When L21 MnRh₂Sb is calculated with LDA (VWN), the total spin moment per formula unit is 4.65 μB.
We ran PBE on Li₂NiO₃ (space group C2/m) and found that its magnetic moment is 0.00 μB/formula unit.